Formula  Symmetry  Theory  Result
LiSH·H2O  C2/m  r²SCAN+rVV10  unit-cell volume (24 atoms) 274.3 Å³; volume per atom 11.43 Å³
HfSi₃C₂Ge₂  Pmm2  PBEsol  unit-cell volume 126.4 Å³; number of formula units Z 1
Na₃TeF  Pm-3m  PBEsol  unit-cell volume (5 atoms) 101.7 Å³; volume per atom 20.33 Å³
Pt2PdAl  Fmmm  r²SCAN+SOC  unit-cell volume 468.3 Å³; number of atoms in the cell 32
Pb₃Ta₄O₁₃  R3m  r2SCAN  unit-cell volume (hexagonal axes) 889.2 Å³; number of atoms in the cell 60
NpP  Pm-3m  PBEsol  unit-cell volume (2 atoms) 36.70 Å³
Hg₂Br₃I  Cm  HSE06+D3  unit-cell volume 448.9 Å³; number of atoms in the cell 12
Sc2Y3GaN6  P4mm  PBE  unit-cell volume (12 atoms) 157.1 Å³; volume per atom 13.09 Å³
CuSc2Te4  Fd-3m  r2SCAN  unit-cell volume (56 atoms) 1613 Å³
Ni2Te  Cmcm  r²SCAN+rVV10  unit-cell volume (12 atoms) 207.2 Å³
CsLiO  R-3m  optB86b-vdW  unit-cell volume (hexagonal axes, Z = 6) 351.0 Å³
ZnPb₄Se₄Te  I4mm  PBEsol  unit-cell volume (Z = 2) 556.9 Å³; volume per atom 27.84 Å³
LuCuSrSe₃  Cmcm  r2SCAN  unit-cell volume 570.5 Å³; number of formula units Z 4
WSi₂Ru  Fm-3m  r2SCAN  unit-cell volume (Z = 4) 211.4 Å³
SrZr2VN5  P21  r2SCAN  unit-cell volume (18 atoms) 231.8 Å³
Ta₂ZnAl  I4/mmm  r2SCAN  unit-cell volume (8 atoms) 129.8 Å³; volume per atom 16.23 Å³
Cs₃LuBr₆  Fm-3m  r2SCAN  unit-cell volume 1824 Å³; number of atoms in the cell 40
YBiO₂Cl₂  Imma  r²SCAN+D4  unit-cell volume (24 atoms) 425.8 Å³
RhMnS₄  P2₁/c  PBEsol  unit-cell volume 164.9 Å³; number of atoms in the cell 12
BaPdBiO6  P312  r²SCAN+rVV10  unit-cell volume (9 atoms) 144.4 Å³
TaPt9Cu2  P4/mmm  r2SCAN  unit-cell volume 178.0 Å³; number of atoms in the cell 12
α-MgCl2  R-3m  PBE+D3(BJ)  unit-cell volume (hexagonal axes) 199.1 Å³; number of formula units Z 3; volume per atom 22.12 Å³
NbMoB  P21/m  PET-MAD-S 1.6 (machine-learned potential)  unit-cell volume 76.89 Å³; number of formula units Z 2; volume per atom 12.82 Å³
TiCuAl  Imma  PBEsol  unit-cell volume 170.4 Å³; number of atoms in the cell 12